crystal, symmetry, functional, result
orthorhombic Pt3Ti2, No. 63, GGA-PBEsol, volume of the conventional unit cell 305.0 Å³; number of atoms in the cell 20
tetragonal CdF6K2Na, No. 87, PET-MAD-S 1.6 (machine-learned potential), volume of the conventional unit cell (Z = 2) 309.7 Å³